We ran r²SCAN with HSE06's shift on amorphous In<sub>0.58</sub>Ga<sub>0.19</sub>Sn<sub>0.16</sub>Ge<sub>0.07</sub>O<sub>x</sub> (remark: a learned potential made the glass) and found that its n(633 nm) is 2.053.